First-principles data

compound & symmetry & theory & result \\
\hline
La$_5$Ni$_2$Sn & #46 & DFT-PBEsol & unit-cell volume 865.0 Å³; number of formula units Z 4 \\
V$_2$WSiGe$_5$ & #1 & MACE-MPA-0 (machine-learned potential) & unit cell volume 130.4 Å³; number of atoms in the cell 9; volume per atom 14.49 Å³ \\
Ti6CrWFe4 & I4/mmm & DFT-PBEsol & cell volume V 316.8 Å³; number of atoms in the cell 24 \\
GdCrS$_3$ & #62 & DFT-PBE & conventional cell volume (20 atoms) 366.0 Å³; volume per atom 18.30 Å³ \\
Sr$_3$ZrTi$_2$O$_9$ & #164 & DFT-r2SCAN & volume of the unit cell (Z = 1) 189.9 Å³ \\
Sn$_3$Ge$_3$Si$_4$ & #44 & GFN1-xTB (tight binding) & volume of the conventional unit cell 511.5 Å³; number of formula units Z 2 \\
Ti$_4$Rh$_4$As$_3$P & #6 & DFT-PBEsol & volume of the conventional unit cell (12 atoms) 172.3 Å³ \\
LaI$_2$ & #225 & DFT (LDA) & unit-cell volume (Z = 4) 439.9 Å³ \\
Ti12AlIn3N4 & Im-3m & MACE-MPA-0 (machine-learned potential) & volume of the conventional unit cell 588.0 Å³; number of formula units Z 2 \\
Pb$_2$HfTiO$_6$ & #123 & WC & cell volume 131.1 Å³; number of formula units Z 1 \\
InAlN$_2$ & #25 & PET-OMAD-S (machine-learned potential) & unit cell volume (12 atoms) 153.6 Å³; volume per atom 12.80 Å³ \\
CaMgTaN$_3$ & #11 & DFT-HSE06 & volume of the unit cell 142.9 Å³; number of atoms in the cell 12; volume per atom 11.91 Å³ \\